## strontium calcium telluride Sr3CaTe4 [Cmmm], hole-type charge carriers
r²SCAN + SOC results
thermoelectric power at 600 K and a carrier density of 1e+18 cm⁻³: 554 μV K⁻¹
thermoelectric power at 600 K and a carrier density of 1e+19 cm⁻³: 357 μV K⁻¹
thermoelectric power at 600 K and a carrier density of 1e+20 cm⁻³: 173 μV K⁻¹
thermoelectric power at 600 K and a carrier density of 1e+21 cm⁻³: 54 μV K⁻¹

## B1 rubidium chloride, hole-type charge carriers
r²SCAN + SOC results
thermoelectric power at 600 K and a carrier density of 1e+18 cm⁻³: 864 μV K⁻¹
thermoelectric power at 600 K and a carrier density of 1e+19 cm⁻³: 665 μV K⁻¹
thermoelectric power at 600 K and a carrier density of 1e+20 cm⁻³: 468 μV K⁻¹
thermoelectric power at 600 K and a carrier density of 1e+21 cm⁻³: 275 μV K⁻¹

## BaHfS3 [Pnma], holes
HSE06 + SOC results
thermoelectric power at 600 K and a carrier density of 1e+18 cm⁻³: 713 μV K⁻¹
thermoelectric power at 600 K and a carrier density of 1e+19 cm⁻³: 516 μV K⁻¹
thermoelectric power at 600 K and a carrier density of 1e+20 cm⁻³: 328 μV K⁻¹
thermoelectric power at 600 K and a carrier density of 1e+21 cm⁻³: 166 μV K⁻¹

## monoclinic silicon pyrophosphate [P21/c], hole-type charge carriers
r²SCAN + SOC results
remark: The holes are so heavy that they may hop rather than move in bands, which the calculation assumes
thermoelectric power at 600 K and a carrier density of 1e+18 cm⁻³: 769 μV K⁻¹
thermoelectric power at 600 K and a carrier density of 1e+19 cm⁻³: 571 μV K⁻¹
thermoelectric power at 600 K and a carrier density of 1e+20 cm⁻³: 372 μV K⁻¹
thermoelectric power at 600 K and a carrier density of 1e+21 cm⁻³: 166 μV K⁻¹